formula & space group & functional & result \\
\hline
TiNi9Ga2 & P4/mmm & r²SCAN & Ti 3d partial density of states at the Fermi level per eV per Ti atom 0.23; Ni 3d partial density of states at the Fermi level per eV per Ni atom 0.74; Ga 4s partial density of states at the Fermi level per eV per Ga atom 0.028; Ga 4p partial density of states at the Fermi level per eV per Ga atom 0.096 \\
monoclinic Pb$_3$S$_2$Te & No. 15 & r²SCAN & enthalpy of formation -0.6 eV/atom \\
orthorhombic Cs$_6$Li$_5$AlAs$_2$Te$_2$Se$_2$(010) slab & No. 72 & r2SCAN+rVV10 & surface semilocal EA -0.18 eV; surface IE (semilocal DFT) 1.71 eV \\
Pb2Cu(BO3)2 & P21/c & r²SCAN & net magnetization 0.084 T \\